Simulation summary

At the DFT-r2SCAN level, Ta3Zn2N (space group P4132) shows a volume of the conventional unit cell of 335.5 Å³ and a number of atoms in the cell of 24.
At the DFT-r2SCAN level, Hf3SiO8 (space group C2) shows a conventional cell volume (24 atoms) of 253.7 Å³.
At the DFT-r2SCAN level, BiO2 (bismuth dioxide) (space group R3m) shows a volume of the unit cell (hexagonal axes) of 504.4 Å³, a number of atoms in the cell of 36 and a volume per atom of 14.01 Å³.
At the DFT-r2SCAN level, TiAuGa2 (space group P4/mmm) shows a unit-cell volume of 63.54 Å³ and a number of formula units Z of 1.
At the DFT-r2SCAN level, NdRe2Si2B (space group P4/mmm) shows a unit cell volume of 94.98 Å³, a number of formula units Z of 1 and a volume per atom of 15.83 Å³.
According to DFT-HSE06, TiSi3Ge4 (space group Pm) has a volume of the unit cell (Z = 1) of 162.2 Å³ and a volume per atom of 20.28 Å³.
According to rigid-ion Morse (force field), cubic barium titanate (space group Pm-3m) has a unit cell volume (5 atoms) of 64.12 Å³.
According to DFT (LDA), Pb2GeSn (space group Pmm2) has a volume of the unit cell of 257.3 Å³ and a number of atoms in the cell of 8.